## CaLi2SiSe4 (space group I-42m)
r2SCAN+rVV10 results
total magnetic moment per formula unit: 0.00 μB

## Mn2LaNaSi2 (space group P4mm)
r2SCAN results
total magnetic moment per formula unit: 0.00 μB

## Rh2Y5O12 (space group C2/m)
r2SCAN results
total magnetic moment per formula unit: 3.00 μB

## MgNi2B2O6 (space group P2/m)
r2SCAN+U results
total magnetic moment per formula unit: 0.00 μB

## Mn2EuP2 (space group P-3m1)
vdW-DF-cx+U results
remark: other calculations of this phase find no net moment
total magnetic moment per formula unit: 10.53 μB

## Li6Nb7O14 (space group P63/m)
SCAN results
total magnetic moment per formula unit: 0.00 μB

## Ag2Li3Sb (space group P-62m)
r2SCAN results
total magnetic moment per formula unit: 0.00 μB

## BeFeF5 (space group C2/c)
r2SCAN+U results
total magnetic moment per formula unit: 0.00 μB

## MoTa3S8 (space group Pma2)
r2SCAN+rVV10 results
remark: the magnetic order is undecided
total magnetic moment per formula unit: 0.30 μB

## ScIn (space group P4/mmm)
r2SCAN results
total magnetic moment per formula unit: 0.00 μB

## nickel orthovanadate (Ni3V2O8) (space group Cmce)
LDA results
remark: in its own antiferromagnetic order
total magnetic moment per formula unit: 0.00 μB

## AlLa (space group Pm-3m)
r2SCAN results
total magnetic moment per formula unit: 0.00 μB

## tolbachite (CuCl2) (space group C2/m)
r2SCAN+D4 results
remark: in its own antiferromagnetic order
total magnetic moment per formula unit: 0.00 μB

## FePbCO2 (space group P4/mmm)
PBE results
remark: another spin order may be lower
total magnetic moment per formula unit: 1.62 μB

## VFeS2Te2 (space group Cm)
vdW-DF-C09 results
remark: another spin order may be lower
total magnetic moment per formula unit: 0.77 μB

## Pd2CaSi (space group R-3m)
r2SCAN results
total magnetic moment per formula unit: 0.00 μB

## TlCu7Ge8O8N8 (space group Cm)
r2SCANh results
total magnetic moment per formula unit: 0.00 μB

## SnAg2Cs2Te2S2 (space group C2/c)
r2SCAN+rVV10 results
total magnetic moment per formula unit: 0.00 μB

## PbEuSeTe (space group R3m)
r2SCAN+rVV10 results
remark: another spin order may be lower
total magnetic moment per formula unit: 7.0 μB

## A15 PbNb3 (space group Pm-3n)
HSE06+D3 results
total magnetic moment per formula unit: 0.70 μB

## ZnCd2Li2 (space group R-3m)
PBEsol results
total magnetic moment per formula unit: 0.00 μB

## Sn4CrNb (space group F222)
r2SCAN results
total magnetic moment per formula unit: 0.00 μB

## RhAgF6 (space group Fm-3m)
r2SCAN results
total magnetic moment per formula unit: 2.0 μB

## Pt3Cs2Te2Se2 (space group R3m)
PBE results
total magnetic moment per formula unit: 0.00 μB

## HfPbF7 (space group Pm)
PBE results
total magnetic moment per formula unit: 0.00 μB

## Zr4CN3 (space group Pm-3m)
r2SCAN results
total magnetic moment per formula unit: 0.00 μB

## Ti2Lu3Na7O12 (space group C2/m)
HSE06 results
total magnetic moment per formula unit: 0.00 μB

## silicon diiodide (SiI2) (space group Pnma)
optB86b-vdW results
total magnetic moment per formula unit: 0.00 μB

## BiZnMg14 (space group P-6m2)
r2SCAN results
total magnetic moment per formula unit: 0.00 μB

## UGa2Br8 (space group C2/m)
r2SCAN+rVV10 results
total magnetic moment per formula unit: 2.00 μB

## rutile VO2 (space group P42/mnm)
PBE results
total magnetic moment per formula unit: 1.00 μB

## Ga4Co6FeMn (space group I4/mmm)
PBEsol results
remark: another spin order may be lower
total magnetic moment per formula unit: 9.47 μB